r2SCAN+rVV10 run on TiSi2 (010) [Cmcm] on TmOI (001) finished: shortest distance across = 3.13 Å, interface dipole = 0.74 eV
r2SCAN+rVV10 run on P6/mmm HfB2(10-11) on R-3c ZnCO3(10-14) finished: shortest distance across = 1.53 Å, interface dipole = -0.30 eV
r2SCAN+rVV10 run on SrHg (110) on trigonal Si3N4 (10-10) finished: shortest distance across = 2.51 Å, interface dipole = -0.73 eV
r2SCAN+rVV10 run on PtTe2 (0001) on Ta3N5 (001) finished: shortest distance across = 3.03 Å, interface dipole = -0.215 eV
r2SCAN+rVV10 run on Fe (110) on HfS3 (001) finished: shortest distance across = 2.27 Å, interface dipole = 0.02 eV
r2SCAN+rVV10 run on β-W (110) on Lu2WO6 (001) finished: shortest distance across = 1.88 Å
r2SCAN+rVV10 run on Sr2In2O5 (100) on CuScO2 (11-22) finished: shortest distance across = 1.84 Å
r2SCAN+rVV10 run on NiSb (0001) on hexagonal CdSe (11-20) finished: shortest distance across = 2.39 Å, interface dipole = -0.17 eV